At the DFT (r2SCAN) level, RbKNaTiOF₅ in Imm2 (remark: doubtful: the cell and its end members may not have kept one structure) shows an energy of mixing from K2NaTiOF5 and Rb2NaTiOF5 in the I4mm structure of 1.851 meV/atom.